Y2SiBr2 in P-3m1
functional: r²SCAN+rVV10
hole mass (in the ab plane): 0.73 m_e
hole mass (along c): 20 m_e

CsCN3O6 in P21/c
functional: r²SCAN
electrons per atom (filled shells, O 2p): 4.4
band centre from the valence band top (filled shells, O 2p): -3.18 eV